Simulation summary

tetragonal PbTiO3 in P4mm; CHGNet 0.3.0 (machine-learned potential); unit cell volume 72.45 Å³; number of formula units Z 1; volume per atom 14.49 Å³
Ge11Sn in No. 8; DFT-PBE; volume of the conventional unit cell (24 atoms) 598.9 Å³
Tb2PbO in No. 129; vdW-DF-cx; unit cell volume 176.7 Å³; number of formula units Z 2
Ni2CuAl in Pmm2; PET-OMat-S (machine-learned potential); volume of the unit cell 46.69 Å³; number of formula units Z 1; volume per atom 11.67 Å³
TaNbMoC2 in R3m; DFT-r2SCAN; unit cell volume (hexagonal axes, 15 atoms) 185.7 Å³; volume per atom 12.38 Å³
AgAl in No. 63; SG4; unit cell volume (Z = 4) 131.9 Å³
ordered KMgP0.5Sb0.5 in No. 99; PET-OMat-S (machine-learned potential); conventional cell volume 173.8 Å³; number of atoms in the cell 6
NaSbS2 in R-3m; DFT-PBEsol; cell volume V (hexagonal axes) 268.8 Å³; number of formula units Z 3
LaScTa2Se8 in No. 8; MACE-MPA-0 (machine-learned potential); conventional cell volume 672.2 Å³; number of atoms in the cell 24; volume per atom 28.01 Å³
LaPd2Ga in No. 166; DFT-r2SCAN; volume of the unit cell (hexagonal axes) 248.6 Å³; number of formula units Z 3
Sr2ZnO3 in No. 71; DFT-PBEsol; unit cell volume 175.8 Å³; number of formula units Z 2
ordered Sn0.5Si0.5O2 in No. 5; SevenNet-0+D3(BJ) (machine-learned potential); unit cell volume 420.7 Å³; number of atoms in the cell 24
GaP; DFT-PBE; unit cell volume (8 atoms) 166.6 Å³
Ti2CuAg3 in No. 187; PET-OMAD-S (machine-learned potential); conventional cell volume 93.54 Å³; number of formula units Z 1
Y5Ir2 in No. 15; DFT-r2SCAN; unit cell volume (28 atoms) 739.2 Å³
InGa2As3 in No. 44; DFT (LDA); cell volume 286.2 Å³; number of atoms in the cell 12
Sr3Lu4O9 in No. 146; DFT-HSE06; cell volume (hexagonal axes, Z = 3) 745.3 Å³; volume per atom 15.53 Å³
Ga2AlPAs2 in P3m1; DFT-PBE; cell volume (Z = 1) 136.2 Å³; volume per atom 22.70 Å³
Mg6NiO8 in Fm-3m; r2SCAN+U; unit-cell volume (60 atoms) 577.8 Å³
CSi3 in P-6m2; DFT-r2SCAN; unit cell volume (8 atoms) 118.5 Å³
Ba2Pt2SnSbGe4 in No. 38; DFT-r2SCAN; cell volume V 472.0 Å³; number of formula units Z 2
CaIn2Sb in No. 123; DFT-PBEsol; cell volume V 103.5 Å³; number of atoms in the cell 4
PdPtGe2S8 in No. 12; r2SCAN+D3(BJ); unit cell volume 459.2 Å³; number of atoms in the cell 24; volume per atom 19.13 Å³
L10 AuCu in No. 123; EAM (force field); conventional cell volume 28.85 Å³; number of formula units Z 1; volume per atom 14.43 Å³